DFT results

formula; symmetry; method; remark; result
Ca2HoTaO6; P21/c; r2SCAN; 4f moments left out; magnetic moment 0.00 μB per formula unit
YCo3Si; P4/nmm, tetragonal; r2SCAN; the magnetic order is undecided; magnetic moment per formula unit 2.96 μB
CuIrS3; Pmma; r2SCAN; -; magnetic moment 0.00 μB/formula unit
K2AgF4 (potassium tetrafluoroargentate(II)); I4/mmm, tetragonal; r2SCAN; the magnetic order is undecided; magnetic moment 0.36 μB per formula unit
LiMgN; Pnma; r2SCAN+rVV10; -; total spin moment 0.00 μB/formula unit
BaW6O12; I4/m, tetragonal; r2SCAN; -; magnetic moment per formula unit 0.00 μB
MnSi2Bi; P1, triclinic; r2SCAN+rVV10; -; total magnetic moment 0.0 μB/formula unit
Mn3FeNi12; Im-3m, cubic; PBEsol; "doubtful; another spin order may be lower"; magnetic moment per formula unit 19.39 μB
Fe2Al; P-3m1, trigonal; PBEsol; -; magnetic moment 4.14 μB per formula unit
Hf4N3; R3m, rhombohedral; r2SCAN; -; total spin moment 0.68 μB per formula unit
ScTe3; Cmcm, orthorhombic; r2SCAN; -; net magnetic moment 0.00 μB per formula unit
Th2Co9Ni8; C2/m; r2SCAN; -; total magnetic moment per formula unit 18.2 μB
SmHf2Rh3; P4/mmm, tetragonal; r2SCAN; 4f moments left out; magnetic moment 0.00 μB/formula unit
NaMg2MnO4; P4/mbm, tetragonal; PBE; -; total spin moment 4.0 μB/formula unit
TaCo2Ru; P4/mmm, tetragonal; r2SCAN; -; net magnetic moment 0.00 μB per formula unit
Ca2FeO2F2; I4/mmm, tetragonal; HSE06; another spin order may be lower; net magnetic moment 4.00 μB per formula unit